r2SCAN+D3(BJ) predicts that fluorine on the oxygen site (F_O) (2-fold site) in monoclinic MgMoO4 (magnesium molybdate) (space group C2/c, monoclinic) (1 out of 24) (remark: doubtful: a label or description may not fit the structure that was computed) has a mean distance from the doped site to its nearest neighbour of 1.966 Å.

DFT-r2SCAN predicts that monoclinic La4Sn2N (space group P2_1/m, monoclinic) has a mean Bader charge (La) of 1.41 e, a mean Bader charge (Sn) of -1.97 e and a mean Bader charge (N) of -1.70 e.

r2SCAN+rVV10 gives TlPb2Cl6 (space group P42/mnm) an electrons per atom (filled shells, Cl 3p) of 5.4 and a band centre from the Fermi level (filled shells, Cl 3p) of -2.76 eV.

DFT-r2SCAN gives monoclinic Sc3RuGa3 (space group C2/m, monoclinic) a states at the Fermi level of 0.59 per eV per atom.

r2SCAN + SOC gives monoclinic C16H14N2O4Pb (space group C2/c, monoclinic) a valence spin splitting of 0.00 meV, a valence spin splitting coefficient α of 0.00 eV Å, a conduction spin splitting of 0.00 meV and a conduction spin splitting coefficient α of 0.00 eV Å.

DFT-r2SCAN predicts that a (100)-oriented orthorhombic YCo2Si surface (space group Cmcm, orthorhombic) (top layer YCo2Si, then YCo2Si) has a surface energy of 1.90 J/m².

DFT-r2SCAN gives RhO(SO4) (space group C2/c) (remark: has imaginary modes; without LO-TO splitting) a highest zone-center phonon of 1145 cm⁻¹.

DD-r2SCANH gives rhombohedral YOBr (yttrium oxide bromide) (space group R-3m, rhombohedral) a calculated smallest direct gap of 6.419 eV.

DFT-r2SCAN gives cubic PtS2 (platinum(IV) sulfide) (space group Fd-3m, cubic) an elastic constant (C11) of 86.4 GPa, an elastic constant (C12) of 46.4 GPa and an elastic constant (C44) of 40.7 GPa.

DFT-r2SCAN predicts that tetragonal LaGdTl6 (space group P4/mmm, tetragonal) has a resistivity times mean free path along worst axis of 17.2 ×10⁻¹⁶ Ω m².

r2SCAN+U and HSE06 gives monoclinic Bi2CuMnO6 (space group C2, monoclinic) an elastic constant (C44) of 49.0 GPa, an elastic constant (C55) of 20.0 GPa, an elastic constant (C66) of 47.5 GPa, an elastic constant (C15) of -19.5 GPa, an elastic constant (C25) of -2.8 GPa and an elastic constant (C35) of -33.2 GPa.

r2SCAN+rVV10 gives monoclinic Tl2PbHfS4 (space group C2/c, monoclinic) a shear modulus of 25.5 GPa, a Young's modulus of 65.2 GPa, a Poisson ratio of 0.28, a density of 7.59 g/cm³, a hydrostatic bulk modulus of 48.7 GPa and a universal anisotropy index of 1.1.

r2SCAN with HSE06 band edges gives a film of La on GaN(10-10) (remark: this method failed its lab check) an electron barrier of 0.68 eV and a hole barrier of 2.47 eV.

DFT-r2SCAN gives tetragonal ordered Hf0.5Ti2.5Zn2 (space group P4/mmm, tetragonal) a nearest neighbours (Ti–Zn) of 2.70 Å and a nearest neighbours (Hf–Ti) of 2.99 Å.

r2SCAN+rVV10 predicts that orthorhombic Zr2As2Te (space group Immm, orthorhombic) has a formation energy of -1.03 eV per atom.

DFT-r2SCAN predicts that Pt2ZnAl (space group P4/mmm) has a wavelength (dip in reflectance) of 490 nm and a reflectance (dip in reflectance) of 40 %.

r2SCAN shifted to the HSE06 gap + SOC predicts that trigonal RbPbSbBr6 (space group P312, trigonal) has an onset of direct absorption at 1 per μm of 3.13 eV, a calculated onset above band gap of 0.08 eV, an onset of direct absorption at 10 per μm of 3.41 eV, a direct absorption at 589 nm of 0.00 per μm and an efficiency of an ideal solar cell 0.5 μm thick by direct absorption of 3.4 %.

DFT-r2SCAN gives a film of V3Si on Si(111), with segregated La an interface energy of 0.29 J/m².

r2SCAN+SOC gives rhombohedral ordered PdGa0.25Al0.75 (space group R3, rhombohedral) a density of states within about 0.4 eV of the Fermi level of 0.260 states/eV per atom.

r2SCAN+U gives monoclinic Ni9Rh2O12 (space group C2/m, monoclinic) a shear modulus of 96 GPa and a Young's modulus of 248 GPa.

r2SCAN+rVV10 predicts that Ba3Sn2Sb2 (space group C2/m) has a states at Fermi level with spin-orbit coupling of 0.006 per eV per atom.

mBJ gives NaZn2AlTe4 (space group I-42m) a hole mass (harmonic mean over directions) of 0.504 m_e.

optB88-vdW predicts that monoclinic Rb2SeBr4I2 (space group C2/m, monoclinic) has a lowest optical phonon at the zone centre (negative if imaginary) of 21.76 cm⁻¹.

r2SCAN+rVV10 gives Ba2NiZn (space group Amm2) a formation energy of -0.03 eV per atom.

DFT-PBEsol predicts that hexagonal MoCoGaC (space group P6_3mc, hexagonal) has an elastic Debye temperature of 498.1 K.

DFT-r2SCAN predicts that orthorhombic Nb2FeB2 (space group Immm, orthorhombic) has a magnetisation of 0.43 T and a spin polarisation at Fermi level of 32 %.

r2SCAN+rVV10 predicts that Pnnm PtGe2(101) on P42/mnm MgF2(110) has a shortest distance across of 2.15 Å and an interface dipole of 0.132 eV.

DFT-HSE06 predicts that a (11-20)-oriented rhombohedral perovskite lanthanum chromium oxide surface (top layer 2 O, then O, from the bulk band edges) has a surface ionization energy of 6.33 eV.

PET-OMat-S (machine-learned potential) gives trigonal Ti3Ta2AlC2 (space group P3m1, trigonal) (remark: without LO-TO splitting) a highest zone-center phonon of 645 cm⁻¹.

DFT-r2SCAN gives TlAgAuS2 (space group P2/c) a formation energy of -0.19 eV per atom.

r2SCAN+rVV10 gives the (100) surface of Ag8MnSn3Te4S8 (space group Fmm2) a surface energy of 0.45 J/m².

DFT-PBEsol gives Sc2SnSe3S (space group Cm) a bulk modulus of 49 GPa.